Simulation summary

According to r2SCAN+rVV10, C$_{8}$H$_{16}$BrCoN$_{4}$O$_{5}$ (P2$_{1}$/m) has an effective electron mass in the b direction of 5.4 m0.